Simulation summary

a photovoltaic cell's simulation (drift-diffusion, with G0W0's gap and AMSET on r2SCAN's bands) run on cadmium germanium nitride in I-42d, light: 520, lifetime: 1, gap: G0W0, bands: semilocal finished: power conversion efficiency under 520 nm laser illumination = 54.4 %, Voc under 520 nm laser irradiation = 1.65 V, short-circuit current per unit incident power under 520 nm laser illumination = 395 mA/W, FF under 520 nm laser irradiation = 83 %